With PBEsol, we obtain for YRu4As2P10 (#1) a cell volume V of 264.1 Å³ and a number of atoms in the cell of 17.
Calculations on InSnI3 (C2/m) with HSE06 yield a unit cell volume (20 atoms) of 876.5 Å³ and a volume per atom of 43.83 Å³.